La$_4$NiAg$_3$ [P4/mmm] was studied in DFT-r2SCAN, where its electric field gradient V$_{zz}$ at Ni equals 0.36 ×10²¹ V/m², its (V$_{xx}$ − V$_{yy}$)/V$_{zz}$ at the Ni site equals 0.00, its magnitude of e²qQ/h at the Ni site equals 1.41 MHz and its highest Ni NQR frequency equals 0.703 MHz.